When CdNa2Se4Si (space group I-42m) is calculated with PET-MAD-S 1.6 (machine-learned potential), the elastic constant C44 is 1.30 GPa and the Poisson's ratio (Hill average) is 0.419.
When InPt3 (space group I4/mmm) is calculated with r2SCAN meta-GGA (remark: metallic, and in good metals electrons carry most of the heat), the bulk over shear modulus is 4.06, the longitudinal sound speed is 4.00 km/s, the transverse sound speed is 1.72 km/s, the mean sound speed is 1.95 km/s, the Debye temperature is 229 K and the minimum lattice thermal conductivity is 0.65 W/(m K). In the lab, InPt3 (Cu3Au type, Pm-3m) shows a Debye temperature of 272 K (calorimetric, extrapolated to 0 K).
We ran r2SCAN meta-GGA on Al6Co8InSi (space group Fmmm) (FM ordering) and found that its density of states within about 0.4 eV of the Fermi level is 0.418 states/eV per atom, its spin polarisation near the Fermi level is 42.40 % and its largest spin moment on one atom is 0.553 μB.
We ran r2SCAN meta-GGA on B3Ca4DyO10 (space group Cm) and found that its largest shear thickness coupling k2 is 7.1 %, its largest clamped film e31f is 0.75 C/m² and its largest harvesting figure is 5.8 GPa.
We ran r2SCAN meta-GGA on PtSSn (space group Pca2_1) and found that its rms displacement along one axis at 298 K (Pt) is 0.063 Å, its rms displacement along one axis at 298 K (Sn) is 0.068 Å and its rms displacement along one axis at 298 K (S) is 0.070 Å.
When Sr5O4Se (space group C2/m) is calculated with DFT (PBEsol) (remark: doubtful), the hole mass (harmonic mean over directions) is 0.640 m_e.
When PdSbSr (space group P-6m2) is calculated with r²SCAN+rVV10, the quadrupole coupling size (Pd) is 134 MHz, the highest NQR line (Pd) is 40.3 MHz, the field gradient Vzz (Sb) is -4.28 ×10²¹ V/m², the field gradient's asymmetry (Sb) is 0.00, the quadrupole coupling size (Sb) is 56.1 MHz and the highest NQR line (Sb) is 16.8 MHz.
We ran r²SCAN+rVV10 on the 1L PtS2/Rh (100) interface (remark: the sheet didn't stay whole) and found that its unrelaxed work of separation is 2.21 J/m², its spacing is 2.00 Å, its work function of the contact is 5.20 eV and its change of vacuum level on adding the sheet is 0.217 eV.
When calcium triphosphide (space group P-1) is calculated with r²SCAN with spin–orbit coupling (remark: The undoped crystal's own electrons and holes change the coefficient by 10 μV/K or more up to 10¹⁹ per cm³ at 300 K, up to 10²⁰ at 600 K and up to 10²⁰ at 900 K, and the second set's often at heavier doping and lower temperature too. Those values, of which some even have their sign reversed, hang on the gap, and on giving electrons and holes the same relaxation time. r2SCAN usually makes a gap too narrow. HSE06 gives these bands a gap of 0.33 eV), the undoped conductivity over relaxation time (third, 300 K) is 0.38 ×10¹⁸ per Ω m s, the undoped conductivity over relaxation time (third, 600 K) is 1.3 ×10¹⁸ per Ω m s and the undoped conductivity over relaxation time (third, 900 K) is 2.8 ×10¹⁸ per Ω m s.
We ran r²SCAN+rVV10 on WMo2Te4S2 (space group P3m1) and found that its absorption of a small sphere in water (400 to 700 nm) is 6.5 μm²/μm³ and its absorption of a small sphere in water (700 to 1350 nm) is 0.90 μm²/μm³.
We ran r2SCAN meta-GGA on GaNV2 MAX phase and found that its energy of formation is -0.86 eV per atom.
We ran r²SCAN+rVV10 and r²SCAN on Bi2MgTe4 (space group R-3m) and found that its electron Frohlich coupling is 0.664, its electron polaron binding is 12 meV, its electron polaron mass is 0.29 m_e, its hole Frohlich coupling is 1.06, its hole polaron binding is 19 meV and its hole polaron mass is 0.81 m_e.
When antifluorite potassium hexachloroplatinate is calculated with r²SCAN+rVV10 (remark: has imaginary modes), the most imaginary phonon frequency is -15 cm-1 and the highest phonon frequency is 353 cm-1.
When Ag5F2O4V (space group Amm2) is calculated with r2SCAN meta-GGA, the field gradient Vzz (V) is 1.82 ×10²¹ V/m², the field gradient's asymmetry (V) is 0.22, the quadrupole coupling size (V) is 2.29 MHz, the highest NQR line (V) is 0.489 MHz, the field gradient Vzz (F) is -3.38 ×10²¹ V/m² and the field gradient's asymmetry (F) is 0.61.
We ran HSE06 hybrid DFT on SiZn2 (space group Fm-3m) (+2% equibiaxial strain in (001)) and found that its lowest optical phonon at the zone centre (negative if imaginary) is 127.7 cm⁻¹.
When AlCa2Ge3Zn4 (space group P-4m2) is calculated with r2SCAN meta-GGA, the nearest neighbours (Zn–Ge) is 2.42 Å, the nearest neighbours (Zn–Al) is 2.58 Å and the nearest neighbours (Ca–Ge) is 3.17 Å.
When a (1 0 0)-oriented surface of Br5Na2Tl3 (space group C2/m) (film thickness 12.7 Å) is calculated with GW (G0W0 from r²SCAN), the theoretical band gap is 5.06 eV.
When BrFIn (space group C2/m) is calculated with rev-vdW-DF2, the volume is 25.6 Å³ per atom.
When PdS2Ti (space group P-6m2) is calculated with DFT (PBEsol), the bulk modulus is 103 GPa.
When a-Ta0.57Al0.43O2.07 is calculated with r²SCAN+rVV10 (remark: a learned potential made the glass), the electronic dielectric constant is 3.69 and the static dielectric constant is 13.5.
When conduction electrons in PRuSb (space group Pmn2_1) is calculated with r²SCAN with spin–orbit coupling (remark: The undoped crystal's own electrons and holes change the coefficient by 10 μV/K or more up to 10¹⁸ per cm³ at 300 K, up to 10²⁰ at 600 K and up to 10²⁰ at 900 K, and the second set's often at heavier doping and lower temperature too. Those values hang on the gap, and on giving electrons and holes the same relaxation time. r2SCAN usually makes a gap too narrow. HSE06 gives these bands a gap of 0.61 eV), the Seebeck coefficient at 900 K (doping 1e+18 per cm³) is -4 μV/K, the Seebeck coefficient at 900 K (doping 1e+19 per cm³) is -28 μV/K, the Seebeck coefficient at 900 K (doping 1e+20 per cm³) is -181 μV/K and the Seebeck coefficient at 900 K (doping 1e+21 per cm³) is -136 μV/K.
We ran r²SCAN+rVV10 on Ca3Co8GaGe7KSr (space group I4mm) and found that its exfoliation energy is 31.7 meV/Å² and its exfoliation energy without the dispersion term is 23.6 meV/Å².
We ran r2SCAN meta-GGA on Ag5AmRa2S6 (space group C2/m) and found that its resistivity times mean free path along worst axis is 575 ×10⁻¹⁶ Ω m² and its spin polarisation of current is 100 %.
We ran r²SCAN+U on InLiMo3O8 (space group P3m1) and found that its rms displacement along one axis at 298 K (Li) is 0.097 Å, its rms displacement along one axis at 298 K (In) is 0.059 Å, its rms displacement along one axis at 298 K (Mo) is 0.052 Å and its rms displacement along one axis at 298 K (O) is 0.069 Å.
When Ge2Pd2Sr (space group I4/mmm) is calculated with DFT (PBEsol), the density of states within about 0.4 eV of the Fermi level is 0.541 states/eV per atom.
We ran r²SCAN+rVV10 on MnSbO (space group P4/nmm) and found that its nearest neighbours (Mn–O) is 2.02 Å and its nearest neighbours (Mn–Sb) is 2.84 Å.
When the Si–Zr complex (Si_{Y}–Zr_{Y}) in bixbyite yttrium oxide is calculated with HSE06 hybrid DFT, the transition level above valence band (+3/+2) is 0.51 eV, the transition level below conduction band (+3/+2) is 5.14 eV, the transition level above valence band (+2/0) is 4.34 eV, the transition level below conduction band (+2/0) is 1.32 eV, the transition level above valence band (0/-1) is 5.07 eV and the transition level below conduction band (0/-1) is 0.59 eV.
We ran r²SCAN+rVV10 on I-4 Ni3P(110) on Pm-3m K3AuO(110) (remark: this method failed a lab check: work of separation) and found that its work of separation is 0.57 J/m².
We ran r2SCAN meta-GGA on ordered Sn0.75Si0.25O2 (space group C2/m) and found that its lowest optical phonon at the zone centre (negative if imaginary) is 123.6 cm⁻¹, its mean lattice thermal conductivity at 300 K is 21.32 W/(m K) and its mean lattice thermal conductivity at 300 K with a single isotope of each element is 22.02 W/(m K).
We ran r2SCAN meta-GGA on Co2NiPt (space group I4/mmm) (-3% equibiaxial strain in (100)) (remark: without LO-TO splitting) and found that its top optical phonon is 261 cm⁻¹.
We ran M06-HF on AsCuN2 (space group I-42d) and found that its theoretical band gap is 9.50 eV.
We ran r²SCAN+rVV10 on NaGe3As3 (space group Pmc21) and found that its mean Bader charge (Na) is 0.84 e, its mean Bader charge (Ge) is 0.30 e and its mean Bader charge (As) is -0.58 e.